PdAu7 [Fm-3m]
functional: EAM (force field)
bulk modulus B: 171 GPa

half-Heusler PdScSb (100) surface, top layer ScSb, then Pd, from the bulk band edges
functional: DFT-HSE06
surface ionisation energy: 3.75 eV

NH4PH2Se2 [Cmme, No. 67]
functional: r²SCAN+rVV10
volume per atom: 13.7 Å3/atom

Ba3Hf2O7 [I4/mmm]
functional: DFT-r2SCAN
modulus of rigidity: 75 GPa
modulus of elasticity: 189 GPa

PtIr2Ti [P4/mmm, No. 123]
functional: DFT-r2SCAN
main component Vzz of the EFG tensor at Ti: -0.85 ×10²¹ V/m²
ηQ(Ti): 0.00
Ti NQCC (absolute value): 5.06 MHz
frequency of the uppermost Ti NQR line: 1.08 MHz

Sn6Ru4Y [I-42m, No. 121], neutral vacant ruthenium site (Va(Ru)), Ru-rich
functional: DFT-r2SCAN
defect formation energy: 0.60 eV

Cd3HgTe4 [I-42m, No. 121], conduction-band electrons
functional: r²SCAN with spin–orbit coupling
remark: The undoped crystal's own electrons and holes change the coefficient by 10 μV/K or more up to 10¹⁸ per cm³ at 900 K, and the second set's often at heavier doping and lower temperature too. Those values hang on the gap, and on giving electrons and holes the same relaxation time. r2SCAN usually makes a gap too narrow. HSE06 gives these bands a gap of 0.87 eV
(S²σ/τ)_max at T = 300 K: 0.89 ×10¹⁰ W/(m K² s)
(S²σ/τ)_max at T = 600 K: 2.5 ×10¹⁰ W/(m K² s)
(S²σ/τ)_max at T = 900 K: 4.7 ×10¹⁰ W/(m K² s)

Zn3BeTe4 [I-42m, No. 121], -2% biaxial strain in the (001) plane
functional: DFT-r2SCAN
lattice constant a: 5.882 angstrom
cell length c: 12.22 angstrom
volumetric mass density: 5.623 g/cc
average nearest-neighbour interatomic distance: 2.517 angstrom
smallest first-neighbour distance of tellurium: 2.453 angstrom
maximum first-shell Te–neighbour separation r_max: 2.634 angstrom

SnMgSeO6 [P312, No. 149]
functional: DFT-PBEsol
minimum optical phonon frequency ω_min at the Γ point (imaginary modes negative): 115.9 1/cm
mean clamped-ion dielectric constant: 3.955
directionally averaged long-wavelength refractive index: 1.989
birefringence Δn (ne − no): -0.210

C7H6BrNO [P212121, No. 19]
functional: r²SCAN+rVV10
N NQCC (absolute value): 4.92 MHz
frequency of the uppermost N NQR line: 4.62 MHz
main component Vzz of the EFG tensor at Br: 71.7 ×10²¹ V/m²
ηQ(Br): 0.08
Br NQCC (absolute value): 535 MHz
frequency of the uppermost Br NQR line: 268 MHz

KZn2BO3Cl2 [R32, No. 155], at 300 K
functional: DFT-r2SCAN
phonon frequency below which 50% of the heat is carried: 51 1/cm

CoNi2TeO6 [R3, No. 146]
functional: DFT-HSE06
calculated VBM–CBM gap: 3.08 eV

SrPd6In6 [Immm]
functional: DFT-r2SCAN
main component Vzz of the EFG tensor at Sr: -2.67 ×10²¹ V/m²
ηQ(Sr): 0.03
Sr NQCC (absolute value): 19.7 MHz
frequency of the uppermost Sr NQR line: 3.28 MHz

CuRe2O8·4H2O [P-1, No. 2]
functional: r²SCAN+rVV10
distance to the convex hull: 0.0 meV/atom
atomization energy per atom: 4.49 eV/atom
volumetric mass density: 4.24 g/cc
ΔHf (incl. SOC): -1.308 eV/atom
lab value: Cu(ReO4)2(H2O)4 (phase not stated): density 3.73 g/cm³

MoAc2SbO8 [P-1, No. 2]
functional: r²SCAN+U shifted to the HSE06 gap
energy at which direct absorption first reaches 1 per micrometre: 2.98 eV
calculated excess of the optical onset over the energy gap: 0.33 eV
energy at which direct absorption first reaches 10 per micrometre: 3.72 eV
absorption coefficient at 589 nm from direct transitions: 0.00 per μm
ideal PCE at 0.5 μm absorber thickness (direct transitions only): 4.4 %

Sn2PbRb2S4 [C2/m, No. 12]
functional: r²SCAN+rVV10
main component Vzz of the EFG tensor at Rb: -3.72 ×10²¹ V/m²
ηQ(Rb): 0.73
Rb NQCC (absolute value): 12.0 MHz
frequency of the uppermost Rb NQR line: 6.52 MHz
main component Vzz of the EFG tensor at Pb: -6.28 ×10²¹ V/m²
ηQ(Pb): 0.72

Nb4BSi [P4/mcc]
functional: r²SCAN+SOC
electronic DOS in a window of about ±0.4 eV centered on the Fermi energy: 0.464 states/eV per atom

Ba2V2O7 (barium pyrovanadate) [P-1, No. 2]
functional: DFT-r2SCAN
r2SCAN gap without SOC: 3.18 eV

glassy Mg56Cu23P21
functional: DFT-r2SCAN
remark: a learned potential made the glass; the alloy has partly unmixed
Kubo–Greenwood electrical resistivity at 300 K: 372 μΩ cm

CeKTe2 [R-3m, No. 166]
functional: r²SCAN+rVV10 shifted to the HSE06 gap
no(589 nm): 2.48
real part of the refractive index for E ∥ c at 589 nm: 2.30

Pb3CuHf5 [P63/mcm, No. 193], neutral vacant hafnium site (Va(Hf)), site 4d at 1/3 2/3 0, Hf-rich
functional: DFT-r2SCAN
defect formation energy: 1.13 eV

PdMgSr3O6 [R-3c, No. 167], at 600 K
functional: DFT-r2SCAN
cutoff frequency for 50% of the phonon heat transport in 100 nm grains: 84 1/cm
cutoff frequency for 90% of the phonon heat transport in 100 nm grains: 234 1/cm

beta-silicon nitride, manganese at an interstitial site (Mn(i))
functional: DFT-HSE06
(+2/+1) double donor level above the valence band: 2.84 eV
(+2/+1) double donor level below the conduction band: 2.93 eV
(+1/0) donor level above the valence band: 4.63 eV
(+1/0) donor level below the conduction band: 1.14 eV

Cu3Pt [Pm-3m, No. 221], at 3 GPa
functional: DFT (LDA)
minimum optical phonon frequency ω_min at the Γ point (imaginary modes negative): 147.6 1/cm